Calculated properties

- KCd(NO2)3 in R3: r2SCAN largest longitudinal e 0.29 C/m², largest longitudinal d 12.4 pC/N, largest shear d 25.2 pC/N, size of hydrostatic d 3.4 pC/N, largest longitudinal g 168 mV m/N, largest thickness coupling k2 2.3 %